Computed values

We ran r²SCAN on Sc4SiSeS2 (P2/m) and found that its real part of the dielectric function at 633 nm is 4.1 and its optical dielectric constant (imaginary part, 633 nm) is 9.7.
We ran r²SCAN on Th5Pb4 (P6_3/mcm, #193) and found that its real part of the dielectric function at 633 nm is 2.0 and its optical dielectric constant (imaginary part, 633 nm) is 23.
When ScFePt2 (P4/mmm) is calculated with r²SCAN, the real part of the dielectric function at 633 nm is 6.0 and the optical dielectric constant (imaginary part, 633 nm) is 22.
We ran r²SCAN on Y3Pd2Zn9 (Immm, #71) and found that its real part of the dielectric function at 633 nm is -13 and its optical dielectric constant (imaginary part, 633 nm) is 16.
We ran r²SCAN on TiTaMnCo (F-43m, #216) and found that its real part of the dielectric function at 633 nm is 14 and its optical dielectric constant (imaginary part, 633 nm) is 28.
When RhIr2Sn4 (C2/m, #12) is calculated with r²SCAN, the real part of the dielectric function at 633 nm is 1.4 and the optical dielectric constant (imaginary part, 633 nm) is 18.
When CaAg4Al8Si (P4mm, #99) is calculated with r²SCAN, the real part of the dielectric function at 633 nm is 6.1 and the optical dielectric constant (imaginary part, 633 nm) is 14.
We ran r²SCAN on Ti6IrN4 (Cmcm, #63) and found that its real part of the dielectric function at 633 nm is -0.96 and its optical dielectric constant (imaginary part, 633 nm) is 19.
When Cs2MgInSb2 (Ibam, #72) is calculated with r²SCAN+rVV10, the real part of the dielectric function at 633 nm is 9.5 and the optical dielectric constant (imaginary part, 633 nm) is 11.
We ran r²SCAN on Ca2CuSi2 (C2/m, #12) and found that its real part of the dielectric function at 633 nm is 9.7 and its optical dielectric constant (imaginary part, 633 nm) is 13.
We ran r²SCAN+rVV10 on La8GeSe4S3 (R-3m, #166) and found that its real part of the dielectric function at 633 nm is 0.69 and its optical dielectric constant (imaginary part, 633 nm) is 4.3.
When Mg2Pt3Ge (R-3m, #166) is calculated with r²SCAN, the real part of the dielectric function at 633 nm is -5.0 and the optical dielectric constant (imaginary part, 633 nm) is 22.
When SrCa3Pd2 (C2/m) is calculated with r²SCAN+rVV10, the real part of the dielectric function at 633 nm is -7.3 and the optical dielectric constant (imaginary part, 633 nm) is 7.8.
We ran r²SCAN on ThPdAl (P-62m, #189) and found that its real part of the dielectric function at 633 nm is -2.0 and its optical dielectric constant (imaginary part, 633 nm) is 25.
We ran r²SCAN on Ti2Nb2Co (I4/mmm, #139) and found that its real part of the dielectric function at 633 nm is -9.0 and its optical dielectric constant (imaginary part, 633 nm) is 28.
When HfZr3Pt2 (P4mm, #99) is calculated with r²SCAN, the real part of the dielectric function at 633 nm is -4.4 and the optical dielectric constant (imaginary part, 633 nm) is 31.
When Sr2Pd3CuAs4 (P-4m2, #115) is calculated with r²SCAN, the real part of the dielectric function at 633 nm is -6.1 and the optical dielectric constant (imaginary part, 633 nm) is 7.4.
When Sr2AgIn3Al4 (P-4m2, #115) is calculated with r²SCAN, the real part of the dielectric function at 633 nm is 2.5 and the optical dielectric constant (imaginary part, 633 nm) is 29.
When ScPtSi3 (Cmmm, #65) is calculated with r²SCAN, the real part of the dielectric function at 633 nm is 4.1 and the optical dielectric constant (imaginary part, 633 nm) is 19.
When Sr2RuGa3 (P6_3/mmc, #194) is calculated with r²SCAN, the real part of the dielectric function at 633 nm is 1.8 and the optical dielectric constant (imaginary part, 633 nm) is 23.
We ran r²SCAN on CuTi4N3 (P63/mmc) and found that its real part of the dielectric function at 633 nm is -8.1 and its optical dielectric constant (imaginary part, 633 nm) is 27.
When YRhGe (Pnma, #62) is calculated with r²SCAN, the real part of the dielectric function at 633 nm is 6.8 and the optical dielectric constant (imaginary part, 633 nm) is 14.
We ran r²SCAN on Li2Ga (Cmcm, #63) and found that its real part of the dielectric function at 633 nm is 7.9 and its optical dielectric constant (imaginary part, 633 nm) is 11.
When BaIrGe2 (Cmcm, #63) is calculated with r²SCAN, the real part of the dielectric function at 633 nm is 0.96 and the optical dielectric constant (imaginary part, 633 nm) is 11.